| formula | space group | method | magnetic anisotropy constant [MJ/m³] | magnetic anisotropy energy [meV per magnetic atom] |
|---|---|---|---|---|
| MnP-type iron monophosphide | Pnma, #62 | r²SCAN with spin–orbit coupling | 0.28 | 0.040 |